First-principles data

Within HSE06 hybrid DFT, the neutral Sn self-interstitial (Sn$_\text{i}$) in InAuNiSn [P3m1, No. 156] (supercell size: 36 atoms, reference: pure elements) (remark: doubtful: it includes the strain energy of another functional's geometry) is found to have a ΔE$_f$ of 1.00 eV.

Within DFT (PBEsol), a neutral N interstitial defect (N$_\text{i}$) in Ba$_2$GaBi$_5$ [I4mm, No. 107] (supercell size: 32 atoms, reference: pure elements) is found to have a ΔE$_f$ of 1.08 eV.

A neutral Ru-on-Ge antisite in NbRuGe [P-6m2] (36-atom cell, from the pure elements) was studied in optB88-vdW (remark: doubtful: it includes the strain energy of another functional's geometry), where its ΔE$_f$ equals 1.43 eV.

Within DFT (PBEsol), the neutral Rb self-interstitial (Rb$_\text{i}$) in Rb$_2$CdSn [Cmcm, No. 63] (supercell size: 32 atoms, reference: pure elements) is found to have a ΔE$_f$ of 1.03 eV.

Within DFT-LDA, a neutral Te-on-Ca antisite in Ca3LaY3Te8 [R-3m] (30-atom cell, from the pure elements) (remark: doubtful: the cell, or its vacuum, may be too small for this result) is found to have a ΔE$_f$ of 3.50 eV.

Within optPBE-vdW, a neutral Ge-on-Cu antisite (Ge$_\text{Cu}$) (8-fold site) in Ca$_2$Cu$_3$AlGe$_4$ [P$\bar{4}$m2, No. 115] (supercell size: 30 atoms, reference: pure elements) (remark: doubtful: it includes the strain energy of another functional's geometry) is found to have a ΔE$_f$ of 1.26 eV.

A neutral As-on-Pt antisite (As$_\text{Pt}$) in MgPtAs [F$\bar{4}$3m, No. 216] (supercell size: 48 atoms, reference: pure elements) was studied in HSE06 hybrid DFT (remark: doubtful: it includes the strain energy of another functional's geometry), where its ΔE$_f$ equals 1.04 eV.

A neutral O vacancy defect (Vac$_\text{O}$) in Sc$_2$SnO$_2$ [I4/mmm, No. 139] (oxygen-rich environment) was studied in r2SCAN meta-GGA, where its ΔE$_f$ equals 5.32 eV.